Computed values

La4HF3Cl8 (space group Imm2) was studied in rVV10, where its cell volume V equals 759.5 Å³, its number of formula units Z equals 2 and its volume per atom equals 23.73 Å³.

Within r2SCAN+rVV10, BaUO4 (space group R-3m) is found to have a cell volume V (hexagonal axes, 18 atoms) of 266.4 Å³.

K3PS4 (space group Pnma) was studied in r2SCAN+rVV10, where its cell volume V equals 842.6 Å³ and its number of atoms in the cell equals 32.

MoCoSi (space group F-43m) was studied in PBEsol, where its cell volume V (12 atoms) equals 165.6 Å³.

Within r2SCAN, PbBrCl (space group Pmn21) is found to have a cell volume V (Z = 2) of 209.3 Å³.

Within PBEsol, W3Ru (space group Pm-3n) is found to have a cell volume V (8 atoms) of 121.9 Å³.

Nd2Tb4O8(O2) (space group C2/m) was studied in r2SCAN, where its cell volume V equals 454.1 Å³ and its number of atoms in the cell equals 32.

Ca4Pt2FeNiN2 (space group I4/mmm) was studied in MACE-MPA-0 (machine-learned potential), where its cell volume V equals 351.3 Å³ and its number of formula units Z equals 2.

Within PBEsol, CaPb3O2Po2 (space group Imma) is found to have a cell volume V of 842.9 Å³ and a number of formula units Z of 4.

Within r2SCAN, Sr5In2As (space group I4/mcm) is found to have a cell volume V (32 atoms) of 1154 Å³.

Within r2SCAN, LuAcWO6 (space group P6322) is found to have a cell volume V (Z = 2) of 274.0 Å³.

ScIr2Al (space group Fm-3m) was studied in HSE06, where its cell volume V equals 237.4 Å³ and its number of atoms in the cell equals 16.